Ga₄SiC₄ [P6₃mc] was studied in HSE06, where its V/N equals 11.9 Å^3/atom.
Within r²SCAN, BaZrV₂O₈ [P3̄m1] is found to have a V/N of 16.7 Å^3/atom.